Computed values

At the r2SCAN+rVV10 shifted to the HSE06 gap level, CePtBr6 (space group C2/m) shows a calculated onset above band gap of 0.02 eV, an onset of direct absorption at 10 per μm of 2.25 eV, a direct absorption at 589 nm of 4.6 per μm and an efficiency of an ideal solar cell 0.5 μm thick by direct absorption of 26.4 %.